Simulation summary

* Ga2AlInSc2N6 [Pm, no. 6]: SevenNet-l3i5 (machine-learned potential) transverse speed of sound in a polycrystal 3.449 km/s, elastic Debye temperature 517.8 K
* PuULa2N4 [P2/m, no. 10]: r²SCAN states at Fermi level with spin-orbit coupling 0.47 per eV per atom